Calculated properties

SrPd2Al in P63/mmc by HSE06 (remark: doubtful: it includes the strain energy of another functional's geometry) => ΔE_f -0.9 eV per atom
ZnMgSr4 in P4/mmm, No. 123 by r2SCAN => ΔE_f -0.1 eV per atom